At the r2SCAN+rVV10 and PBEsol+U level, chromium antimony trisulfide (CrSbS$_3$) (space group Pnma, no. 62) shows a static k value of 31.8.
At the r2SCAN + spin-orbit coupling level, Ti4FeCo3 (space group P4/mmm) shows a magnetocrystalline anisotropy constant of -0.012 MJ/m³ and a spin magnetisation of 0.30 T.
At the DFT (PBEsol) level, ordered Cd$_{0.8}$Hg$_{0.2}$S$_{0.8}$Te$_{0.2}$ (space group Imm2, no. 44) shows a bulk modulus of 56 GPa.
According to r2SCAN meta-GGA, the (112) surface of Li6Mn2ON2S (space group P4bm) has a surface energy γ of 0.62 J m⁻².
According to r2SCAN+rVV10, C2H12Br4HgN6 (space group C2/c) has a mercury 5d occupation number per atom of 10, an occupied Hg 5d band centre relative to the VBM of -5.28 eV, a carbon 2p occupation number per atom of 1.8, an occupied C 2p band centre relative to the VBM of -6.65 eV, a nitrogen 2p occupation number per atom of 4.2 and an occupied N 2p band centre relative to the VBM of -5.49 eV.
According to r2SCAN meta-GGA, Ba3Ga2(HPO3)6 (space group R-3) has a ΔE$_{hull}$ of 0.0 meV per atom, a cohesive energy E$_c$ of 4.97 eV atom⁻¹ and a mass density of 3.77 g/cc.
At the r2SCAN+rVV10 level, baddeleyite-structured HfO$_2$(001) with a Pb(111) overlayer shows a separation between the metal and substrate slabs of 2.51 angstrom.
According to HSE06 hybrid DFT, TiNa$_2$GeO$_5$ (space group P4/nmm, no. 129) has a calculated smallest direct gap of 5.51 eV.
According to r2SCAN+U, RbMnPO4 (space group P21) has a m*$_{DOS}$ (electrons) of 0.50 m0, an effective density of states at the conduction band edge at 300 K of 8.9e+18 cm^-3, an energy offset of the next same-spin conduction band of 1.37 eV, a hole effective mass of 4.9 m0, a hole density-of-states effective mass of 9.2 m0 and an effective density of states in the valence band at 300 K of 7e+20 cm^-3.
At the r2SCAN meta-GGA level, Nb$_4$SiSb$_2$ (space group I4/mcm, no. 140) shows a Nb 4d contribution to N(E$_F$) in states per eV per Nb atom of 0.88, a Si 3p contribution to N(E$_F$) in states per eV per Si atom of 0.13, a Sb 5s contribution to N(E$_F$) in states per eV per Sb atom of 0.026 and a Sb 5p contribution to N(E$_F$) in states per eV per Sb atom of 0.13.
According to r2SCAN meta-GGA, Sc4AuPSe2 (space group P2/m) has a V$_{zz}$ at the P nucleus of 0.36 ×10²¹ V/m² and an asymmetry parameter of the electric field gradient at P of 0.24.
According to HSE06 hybrid DFT, Bi$_2$Ba$_2$O$_5$ (space group P2$_1$/c, no. 14) has a calculated smallest direct gap of 2.95 eV and a calculated SOC-corrected band gap of 2.70 eV.